CoSb2S2O4F12 [P-1] was studied in r²SCAN+U+rVV10, where its G equals 7.6 GPa, its E-modulus equals 20.0 GPa, its Poisson ratio (ν) equals 0.31, its ρ$_{calc}$ equals 3.57 g/cc, its bulk modulus equals 15.8 GPa and its universal anisotropy index A^U equals 2.1.